Y2TcAl3 [P63/mmc]
functional: r²SCAN
magnetic moment per formula unit: 0.00 μB

GaSbO4 [I41md]
functional: r²SCAN
magnetic moment per formula unit: 0.00 μB